DFT results

1. Hg₃SeTe₂ (#164): PET-MAD-S 1.6 (machine-learned potential) unit cell volume (6 atoms) 161.3 Å³
2. LiAl₅S₈ (#216): r²SCAN volume of the conventional unit cell (56 atoms) 1002 Å³